formula; symmetry; method; result
Y3AgAl3Si2; P-62m; LDA; volume of the unit cell (Z = 1) 170.5 Å³
L10 AuCu; P4/mmm, No. 123; PBEsol; "volume of the unit cell 28.41 Å³; number of formula units Z 1"
Li5Mn3P4; P-4m2, No. 115; r2SCAN; "volume of the unit cell 195.1 Å³; number of atoms in the cell 12; volume per atom 16.26 Å³"
Sc2Zr2Au; I4/mmm, No. 139; rev-vdW-DF2; "volume of the unit cell 213.6 Å³; number of atoms in the cell 10; volume per atom 21.36 Å³"
Pb2NiO4; P-1, No. 2; r²SCAN+U; "volume of the unit cell 212.4 Å³; number of atoms in the cell 14"
YCs2BiSeS3; Pm, No. 6; PBEsol; volume of the unit cell (8 atoms) 237.2 Å³
InGaAs2; Cmmm; HSE06; "volume of the unit cell 433.0 Å³; number of formula units Z 4"
Ir4Se3SF4; R3m, No. 160; PET-MAD-S 1.6+D3(BJ) (machine-learned potential); "volume of the unit cell (hexagonal axes) 615.2 Å³; number of formula units Z 3; volume per atom 17.09 Å³"
ordered Cd0.2Zn0.8S0.8Se0.2; R3m, No. 160; PBEsol; "volume of the unit cell (hexagonal axes) 627.5 Å³; number of atoms in the cell 30; volume per atom 20.92 Å³"
TaNbAsP; Imm2, No. 44; SevenNet-0 (machine-learned potential); "volume of the unit cell 136.5 Å³; number of formula units Z 2"
Cs2NaLaH6; Fm-3m; HSE06; "volume of the unit cell (Z = 4) 873.6 Å³; volume per atom 21.84 Å³"
Cu3TaS3Te; R3m, No. 160; r2SCAN; volume of the unit cell (hexagonal axes, Z = 3) 528.8 Å³